Simulation summary

NaOsO3 (Cmcm); DFT (r2SCAN); unit cell volume 221.6 Å³; number of formula units Z 4
La3Ni3Ge2 (Cmcm); r²SCAN+rVV10; unit cell volume (32 atoms) 698.4 Å³
GaAlN2 (P3m1); PET-OMAD-S+D3(BJ) (machine-learned potential); unit cell volume 85.89 Å³; number of formula units Z 2
Cs2MgCdAs2 (P-4m2); PET-OMAD-S (machine-learned potential); unit cell volume (6 atoms) 180.7 Å³